1. orthorhombic La₄NiGe₃ (Pmm2): r2SCAN meta-GGA field gradient Vzz (Ni) -4.13 ×10²¹ V/m², field gradient's asymmetry (Ni) 0.98, quadrupole coupling size (Ni) 16.2 MHz, highest NQR line (Ni) 9.29 MHz